Simulation summary

- La3AgSiS7 [P63]: the study of doping limits (r2SCAN, against HSE06's band edges) n-type doping limit below the conduction band minimum 0.91 eV
- LaVO3 [Pnma]: DFT (r2SCAN) Wulff shape elongation 1.03, particle flatness (Wulff model) 1.03, mean specific surface energy of the Wulff polyhedron 1.331 J m-2, ΔEf (5 nm particle) -3.159 eV per atom, sphericity of the equilibrium crystal shape 0.92
- HgZn7S8 [Cm], neutral Cu interstitial, 32-atom cell, from the pure elements: DFT (r2SCAN) formation enthalpy 2.27 eV
- rubidium hexachloroplatinate (Rb₂PtCl₆) [Fm-3m, No. 225], rubidium-site vacancy (VRb): r2SCAN+rVV10 with HSE06 band edges (remark: further charges may be stable) unpaired-electron count n_unp at a net charge of 0 1, unpaired-electron count n_unp at a net charge of -1 0.00
- Sr₂CdSe₃ [Immm, No. 71]: DFT (PBEsol) lowest zone-centre optic mode frequency (negative when imaginary) -53.80 1/cm, direction-averaged optical dielectric constant 7.056, n∞ (orientational average) 2.656
- In₂Ta₂NbSe₆ [R32, No. 155]: DFT (r2SCAN) C11 122 GPa, C12 30.1 GPa, C13 5.9 GPa, C33 18.3 GPa, C44 13.1 GPa, C14 0.2 GPa
- CsKMnBr₄ [P2₁/m, No. 11]: r2SCAN+U+rVV10 Curie-Weiss temperature θCW -4.8 K
- RbSeO2F [P21/m]: DFT (r2SCAN) hole band mass in a direction inclined at 23° to [100] 2.6 mₑ, effective hole mass 3° away from the [101] direction 5.3 mₑ, mh* (∥ b) 10 mₑ
- HfWAl6 [P4/mmm]: DFT (r2SCAN) bare intraband plasma frequency ħω_p 2.94 eV, minimum Drude plasma frequency over polarization directions 2.54 eV, lowest volume plasmon energy Ep 17.75 eV, solar absorptance αs (opaque) 47 %, visible transmittance T_vis at a film thickness of 10 nm 17 %, hyperbolic bandwidth 0.00 eV
- Sm3MnGaS7 [P63]: r2SCAN and HSE06 clamped-ion dielectric permittivity ε(∞) 6.50, vibrational part of the static dielectric constant 9.86, refractive index 2.55, optical birefringence 0.042, normal-incidence reflectance below the band gap 0.191, electronic part of the polarisability (αel) 40.1 Å³ per formula unit
- CsMoCl₆ [R3m, No. 160]: r2SCAN+U+rVV10 hull distance 38 meV/atom, mass per unit volume 2.89 g/cm3
- AgGaMo₂O₈ [P-3m1, No. 164]: DFT (r2SCAN) molybdenum electric field gradient (Vzz) 1.92 ×10²¹ V/m², (Vxx − Vyy)/Vzz at the Mo site 0.00, modulus of the molybdenum nuclear quadrupole coupling e²Qq/h 1.02 MHz, maximum molybdenum nuclear quadrupole resonance (NQR) frequency 0.306 MHz